Calculated properties

Ba2TiVO6 (space group I41/amd) | r2SCAN | conventional cell volume: 1005 Å³ | number of formula units Z: 8
ordered Mg₀.₈Zn₀.₂S₀.₈Se₀.₂ (space group R3m) | r2SCAN+rVV10 | unit cell volume (hexagonal axes, 30 atoms): 675.6 Å³ | volume per atom: 22.52 Å³
Pb2ZrTiO6 (space group P4/mmm) | MACE-MPA-0 (machine-learned potential) | cell volume V: 137.8 Å³ | number of atoms in the cell: 10
ZrWTe8 (space group P422) | PET-OMat-S (machine-learned potential) | conventional cell volume: 303.6 Å³ | number of atoms in the cell: 10
Cr1 O1 Se2 Y1 (space group C2/m) | r2SCAN | cell volume V (20 atoms): 352.0 Å³
Al2 Ru1 W1 (space group P4/mmm) | LDA | volume of the conventional unit cell: 56.26 Å³ | number of atoms in the cell: 4 | volume per atom: 14.06 Å³
Au6 Cu1 (space group P4/mmm) | SevenNet-l3i5 (machine-learned potential) | cell volume: 131.9 Å³ | number of atoms in the cell: 7 | volume per atom: 18.84 Å³
Mn1 S2 Se4 V2 (space group R3m) | r2SCAN+rVV10 | cell volume V (hexagonal axes, Z = 3): 534.3 Å³